Simulation summary

compound & space group & method & cell volume [Å³] & number of formula units Z \\
\hline
Nb$_{2}$WVC$_{4}$ & P3m1 & PBEsol & 84.09 & 1 \\